Computed values

* BaBe(PO4)F in Cc: r2SCAN meta-GGA conventional cell volume 398.4 Å³, number of atoms in the cell 32
* Ac4Ag4O4SeS3 in I4mm: HSE06 hybrid DFT cell volume V (32 atoms) 651.4 Å³